Simulation summary

Fe3 Ga1 Ge2 in P6/mmm / r²SCAN / B_0: 128 GPa
Na8 O6 U1 in R-3, 300 K / r2SCAN+rVV10 / median mean free path of heat-carrying phonons: 50 nm / median group velocity of heat-carrying phonons: 2.8 km/s / median lifetime of heat-carrying phonons: 13 ps
orthorhombic yttrium barium copper oxide / r²SCAN / fraction of the positive contribution to thermal expansion canceled by modes with negative Grüneisen parameters at 300 K (r2SCAN): 0.00 % / α_V/3 at 300 K (r2SCAN, full QHA): 16.1 ppm/°C / Young's modulus times the square of the r2SCAN mean linear thermal expansion coefficient at 300 K: 34.6 J/(m³ K²) [experimental value: linear thermal expansion coefficient 11.36 10⁻⁶/K (ceramic, 298 to 500 K, 65% dense, in air, from fit to data, pushrod dilatometry)]
Mo4 Ta1 Ti1 W2 in R-3m / r²SCAN / volume per atom: 15.9 Å³/atom